r²SCAN+rVV10 predicts that Pb2BrCl3 (P21/m) has a density of 6.27 g/cm³, an energy above competing phases of 2 meV/atom and a cohesive energy of 3.31 eV/atom. SevenNet-0 (machine-learned potential) gives WCo2Al (P4/mmm) a formation energy of -0.21 eV per atom. r2SCAN predicts that Li2O2 (C2/m) has a density of 2.17 g/cm³ and a cohesive energy of 3.71 eV/atom. In the lab, Li2O2 (P63/mmc) shows a density of 2.297 g/cm³. PBEsol gives TaW2Ti (Pmmm) a formation energy of -0.02 eV per atom.